{"compound": "Zn2PdO3", "space_group": "P42/mmc", "method": "DFT (r2SCAN)", "volume of the conventional unit cell (12 atoms) [Å³]": 145.1, "volume per atom [Å³]": 12.09}
{"compound": "GaIn3P4", "space_group": "Cm", "method": "PET-MAD-S 1.6 (machine-learned potential)", "unit cell volume (16 atoms) [Å³]": 388.3, "volume per atom [Å³]": 24.27}
{"compound": "GeO", "space_group": "Imm2", "method": "r2SCAN+rVV10", "conventional cell volume (Z = 4) [Å³]": 158.6, "volume per atom [Å³]": 19.83}
{"compound": "C12H8CuMo3N4O11", "space_group": "P-1", "method": "r2SCAN+rVV10", "unit-cell volume (78 atoms) [Å³]": 848.6}
{"compound": "YPt9In2", "space_group": "P4/mmm", "method": "DFT (r2SCAN)", "unit cell volume [Å³]": 198.1, "number of formula units Z": 1, "volume per atom [Å³]": 16.51}
{"compound": "Na2YLaTe4", "space_group": "P2/m", "method": "MACE-MPA-0 (machine-learned potential)", "unit cell volume [Å³]": 271.4, "number of formula units Z": 1, "volume per atom [Å³]": 33.93}
{"compound": "NaMnP", "space_group": "P4/nmm", "method": "DFT (r2SCAN)", "unit cell volume [Å³]": 117.2, "number of formula units Z": 2, "volume per atom [Å³]": 19.54}
{"compound": "InBSb2", "space_group": "P-4m2", "method": "DFT-PBEsol", "cell volume V (4 atoms) [Å³]": 101.7}